formula; symmetry; system; theory; remark; result; measured
La3PtSb; #62; -; r²SCAN+rVV10; -; "number of electrons in occupied 5s states per Sb atom 1.5; occupied Sb 5s band center relative to the Fermi level -9.28 eV; number of electrons in occupied 5p states per Sb atom 3.7; occupied Sb 5p band center relative to the Fermi level -2.49 eV"; -
Li3Al2VO6; #12; -; r²SCAN+U shifted to the HSE06 gap; -; "n(0) 1.78; optical dielectric constant 3.18; refractive index at a wavelength of 589 nm 1.80; birefringence Δn at long wavelengths 0.080; birefringence at 589 nm 0.086; Abbe value 53"; -
BaSbAs2; #12; -; r²SCAN+rVV10; -; single-crystal elastic constant C46 2.2 GPa; -
ordered MgTe0.5Se0.5; #156; H_i defect, in the growth regime where the defect forms most readily; r²SCAN+rVV10 with HSE06 band edges; -; defect formation enthalpy with the Fermi energy at midgap 2.03 eV; -
La4PSe2S; #10; -; r²SCAN+rVV10; -; "single-crystal elastic constant C11 131 GPa; single-crystal elastic constant C12 41.7 GPa; single-crystal elastic constant C13 59.8 GPa; single-crystal elastic constant C22 134 GPa; single-crystal elastic constant C23 61.1 GPa; single-crystal elastic constant C33 113 GPa"; -
Sr3AsClBr2; #123; -; hybrid DFT (HSE06); -; formation energy per atom -2.09 eV atom⁻¹; -
ordered Cd0.25Mg0.75S0.75Se0.25; #160; -; revM06; -; calculated smallest direct gap 4.715 eV; -
Mn5Al; P4/mmm; -; DFT (r2SCAN); doubtful; min. optical phonon freq. at Γ (imag. as negative) -148.1 1/cm; -
IrSbP; #14; T = 300 K; DFT (r2SCAN); -; "lattice thermal conductivity κ_L of an individual 100 nm crystallite along the a axis 12 W/mK; intragrain lattice thermal conductivity along b for a grain size of 100 nm 14 W/mK; lattice thermal conductivity along the c axis within a single 100 nm grain 13 W/mK"; -
NbO2 (niobium dioxide); #12; electrons; r²SCAN + SOC; The undoped crystal's own electrons and holes change the coefficient by 10 μV/K or more up to 10²⁰ per cm³ at 300 K, up to 10²¹ at 600 K and up to 10²¹ at 900 K, and the second set's often at heavier doping and lower temperature too. Those values hang on the overlap, and on giving electrons and holes the same relaxation time. r2SCAN can close a real gap. HSE06 gives these bands a gap of 0.33 eV; "thermoelectric power at 600 K and a carrier density of 1e+18 cm⁻³ -27 uV/K; thermoelectric power at 600 K and a carrier density of 1e+19 cm⁻³ -28 uV/K; thermoelectric power at 600 K and a carrier density of 1e+20 cm⁻³ -38 uV/K; thermoelectric power at 600 K and a carrier density of 1e+21 cm⁻³ -74 uV/K"; -
double perovskite Sr2CoTeO6; -; -; r²SCAN+U; -; "D_calc 6.02 g/cm³; E_hull (compound itself excluded from the hull) -42 meV per atom"; -
Pd4Cu4Ag; #2; -; DFT (r2SCAN); -; "CIE L* 82; a* 1; b* 5; C* value in CIELAB color space 5"; -
Pt2Si contact to Si(110); -; -; r²SCAN with HSE06 band edges; -; "n-type SBH 0.719 eV; p-type SBH 0.400 eV"; Pt2Si on Si: Schottky barrier for electrons = 0.79 eV (n-type)
ScHf3Zr2; P-62m; -; PET-OMat-S (machine-learned potential); -; min. optical phonon freq. at Γ (imag. as negative) 93.58 1/cm; -
KAlO2 (potassium aluminate); #227; -; DFT (r2SCAN); -; "E above hull 80 meV per atom; crystal binding energy relative to isolated atoms 5.26 eV atom⁻¹; D_calc 2.56 g/cm³"; -
ordered ZnSe0.5Te0.5; #156; under an applied pressure of 0.5 GPa; PET-MAD-S 1.6+D3(BJ) (machine-learned potential); -; min. optical phonon freq. at Γ (imag. as negative) 29.49 1/cm; -
PbB4O7 (lead tetraborate); #31; T = 600 K; DFT (r2SCAN); -; "κ_L along a 4.1 W/mK; κ_ph ∥ b 5.6 W/mK; κ_L along c 5.4 W/mK"; -
K3Sc3US8; R-3m; -; hybrid DFT (HSE06); -; calculated lowest direct bandgap 2.39 eV; -
Rb2AgSb; #63; -; r²SCAN+rVV10; -; "E above hull 0.0 meV per atom; crystal binding energy relative to isolated atoms 2.37 eV atom⁻¹; D_calc 4.51 g/cm³; formation energy with SOC -0.466 eV atom⁻¹"; -
Co5Ga3; #65; (110) facet, terminated by half a plane of CoGa, with CoGa and 2 Co beneath; DFT (r2SCAN); -; work function 4.59 eV; -
Y (yttrium); #166; -; DFT (r2SCAN); -; "plasma energy 2.55 eV; RMS Fermi velocity 2.59 ×10⁵ m/s; ρ_0λ product 22.2 ×10⁻¹⁶ Ω m²; smallest principal plasma frequency 1.84 eV; max. plasma freq. 2.84 eV; figure of merit ρλ along the optimal transport axis 19.0 ×10⁻¹⁶ Ω m²"; -
V6MoRu; #38; -; DFT (r2SCAN); -; "unscreened intraband plasma energy 5.58 eV; smallest principal value of unscreened ħω_p 5.13 eV; lowest-energy plasmon 10.78 eV; −ε_1/ε_2 at 633 nm 0.10; percentage of solar radiation absorbed by an opaque slab 34 %; visible light transmittance of a 10 nm film 14 %"; -
In3SbS6; #11; -; r²SCAN+rVV10; -; volume per atom 23.0 Å3/atom; -
TiN(001) on TaC(001) (rock salt structure); -; -; r²SCAN+rVV10; -; "separation work 1.28 J/m2; work of adhesion (capped at twice the metal surface energy) 1.28 J/m2; contact angle 106 °; interfacial spacing d 2.45 Å"; -